We ran DFT (LDA) on titanium aluminum carbide 312 MAX phase and found that its conventional cell volume is 145.6 Å³ and its number of formula units Z is 2. When AgFe₂F₇ (C2/c) is calculated with PBE+U, the conventional cell volume (40 atoms) is 565.6 Å³. When Ca₃Cd₂P₄ (C2/m) is calculated with DFT (r2SCAN), the conventional cell volume (Z = 2) is 401.9 Å³. We ran r2SCAN+rVV10 on Al₂₃O₇ (P3m1) and found that its cell volume V (30 atoms) is 396.6 Å³ and its volume per atom is 13.22 Å³.